Calculated properties

With r2SCAN, we obtain for monoclinic Mg2Ag2Zn3 (space group C2/m, no. 12) a plasma frequency of 7.20 eV, a Fermi velocity vF (rms) of 11.2 ×10⁵ m/s, an interconnect figure of merit ρλ of 11.2 ×10⁻¹⁶ Ω m², a smallest intraband plasma frequency of 6.29 eV, a largest principal plasma frequency of 7.92 eV and a ρλ product along the best axis of 9.76 ×10⁻¹⁶ Ω m².
With r2SCAN, we obtain for Ti3Nb2Rh (space group Cmmm) a plasma frequency of 3.98 eV, a Fermi velocity vF (rms) of 3.07 ×10⁵ m/s, an interconnect figure of merit ρλ of 10.3 ×10⁻¹⁶ Ω m², a smallest intraband plasma frequency of 3.78 eV, a largest principal plasma frequency of 4.09 eV and a ρλ product along the best axis of 9.57 ×10⁻¹⁶ Ω m².
With r2SCAN, we obtain for tetragonal Y2RuZn (space group P4/mmm, no. 123) a plasma frequency of 4.98 eV, a Fermi velocity vF (rms) of 5.55 ×10⁵ m/s, an interconnect figure of merit ρλ of 11.4 ×10⁻¹⁶ Ω m², a smallest intraband plasma frequency of 4.94 eV, a largest principal plasma frequency of 5.05 eV and a ρλ product along the best axis of 11.2 ×10⁻¹⁶ Ω m².
With r2SCAN, we obtain for orthorhombic Cu2AsSeS2 (space group Cmc21, no. 36) a plasma frequency of 2.28 eV, a Fermi velocity vF (rms) of 2.68 ×10⁵ m/s, an interconnect figure of merit ρλ of 26.7 ×10⁻¹⁶ Ω m², a smallest intraband plasma frequency of 1.88 eV, a largest principal plasma frequency of 2.88 eV and a ρλ product along the best axis of 17.4 ×10⁻¹⁶ Ω m².
With r2SCAN, we obtain for orthorhombic Ta4Ir5In (space group Pmmm, no. 47) a plasma frequency of 5.27 eV, a Fermi velocity vF (rms) of 4.93 ×10⁵ m/s, an interconnect figure of merit ρλ of 9.62 ×10⁻¹⁶ Ω m², a smallest intraband plasma frequency of 2.61 eV, a largest principal plasma frequency of 6.63 eV and a ρλ product along the best axis of 6.07 ×10⁻¹⁶ Ω m².
With r2SCAN, we obtain for orthorhombic Er2Ni3B6 (space group Cmmm, no. 65) a plasma frequency of 3.35 eV, a Fermi velocity vF (rms) of 3.71 ×10⁵ m/s, an interconnect figure of merit ρλ of 18.1 ×10⁻¹⁶ Ω m², a smallest intraband plasma frequency of 2.76 eV, a largest principal plasma frequency of 3.66 eV and a ρλ product along the best axis of 15.5 ×10⁻¹⁶ Ω m².
With r2SCAN, we obtain for hexagonal Ca3PtGa3Ge2 (space group P-62m, no. 189) a plasma frequency of 3.40 eV, a Fermi velocity vF (rms) of 5.99 ×10⁵ m/s, an interconnect figure of merit ρλ of 27.1 ×10⁻¹⁶ Ω m², a smallest intraband plasma frequency of 2.96 eV, a largest principal plasma frequency of 3.60 eV and a ρλ product along the best axis of 25.0 ×10⁻¹⁶ Ω m².
With r2SCAN, we obtain for monoclinic Dy2Pt9Ge3 (space group C2/c, no. 15) a plasma frequency of 1.88 eV, a Fermi velocity vF (rms) of 2.63 ×10⁵ m/s, an interconnect figure of merit ρλ of 40.9 ×10⁻¹⁶ Ω m², a smallest intraband plasma frequency of 1.48 eV, a largest principal plasma frequency of 2.09 eV and a ρλ product along the best axis of 34.3 ×10⁻¹⁶ Ω m².